Simulation summary

formula & method & remark & result \\
\hline
amorphous WHfB (atomic ratio W:Hf:B = 52:8:40) & r2SCAN & a learned potential made the glass; this method failed its lab check & thermal conductivity κ at 100 K 1.76 W/(m·K); thermal conductivity κ at 150 K 2.48 W/(m·K); thermal conductivity κ at 200 K 3.17 W/(m·K); thermal conductivity κ at 250 K 3.84 W/(m·K); thermal conductivity κ at 400 K 5.81 W/(m·K); thermal conductivity κ at 500 K 7.16 W/(m·K) \\
amorphous TiMoWSi (atomic ratio Ti:Mo:W:Si = 58:24:6:12) & r2SCAN & a learned potential made the glass; this method failed its lab check & thermal conductivity κ at 600 K 9.81 W/(m·K) \\
amorphous Ni5Ta2B3 & r2SCAN & a learned potential made the glass; this method failed its lab check & thermal conductivity κ at 100 K 1.73 W/(m·K); thermal conductivity κ at 150 K 2.45 W/(m·K); thermal conductivity κ at 200 K 3.13 W/(m·K); thermal conductivity κ at 250 K 3.78 W/(m·K); thermal conductivity κ at 400 K 5.74 W/(m·K); thermal conductivity κ at 500 K 7.06 W/(m·K) \\
amorphous Mo61Cu23Al16 & r2SCAN & a learned potential made the glass; some cells are partly ordered; this method failed its lab check & thermal conductivity κ at 600 K 11.1 W/(m·K) \\